Simulation summary

1. tetragonal Fr₂IF [P4/nmm]: HSE06 computed energy band gap 4.7 eV
2. Rb2GeSb2 [Ibam]: r2SCAN+rVV10 computed energy band gap 0.6 eV